Calculations on a H–S defect pair (H_{i}–S_{O}) in monoclinic HfO2 [P21/c, No. 14] with PBE0 (remark: S_O–H_i(+5) may not be converged; a level of S_O–H_i may be missing) yield a transition level above valence band (+5/+3) of 1.59 eV.
With r²SCAN, we obtain for Zr2PdBi3 [P-4m2] a density of 10.44 g/cm³, a mean distance to the nearest neighbour of 2.996 Å, a lattice constant a of 4.079 Å, a lattice constant c of 8.755 Å and a mean distance from the Bi site to its first shell of neighbours of 3.034 Å.
Calculations on BaRhIn2 intermetallic [Cmcm, No. 63] with r²SCAN yield a rms displacement at 298 K (Ba, a) of 0.119 Å, a rms displacement at 298 K (Ba, b) of 0.106 Å, a rms displacement at 298 K (Ba, c) of 0.110 Å, a rms displacement at 298 K (Rh, a) of 0.101 Å, a rms displacement at 298 K (Rh, b) of 0.115 Å and a rms displacement at 298 K (Rh, c) of 0.098 Å.
Calculations on LiMo3O4(PO4)3 [P-1, No. 2] with r²SCAN+U yield a mean electron mass of 8.30 electron masses.
With r²SCAN, we obtain for La2Ru2Ga2C [C2/m] a field gradient Vzz (La) of -2.45 ×10²¹ V/m², a field gradient's asymmetry (La) of 0.31, a quadrupole coupling size (La) of 12.2 MHz, a highest NQR line (La) of 2.59 MHz, a field gradient Vzz (Ru) of -0.88 ×10²¹ V/m² and a field gradient's asymmetry (Ru) of 0.25.
With PBEsol, we obtain for PbGe4SiN8 [I-4, No. 82] (remark: doubtful) a mean electronic relative permittivity of 6.535 and a long-wavelength refractive index (mean over directions) of 2.556.
Calculations on MnIr2 intermetallic [Cmmm, No. 65] (+1.2% [010] uniaxial strain) with r²SCAN yield a lowest optical phonon at the zone centre (negative if imaginary) of 97.74 cm⁻¹.
With r²SCAN, we obtain for platinum tin oxide (Pt2SnO6) [P-31m, No. 162] a density of 9.97 g/cm³, an energy above competing phases of 81 meV/atom and a cohesive energy of 4.48 eV/atom.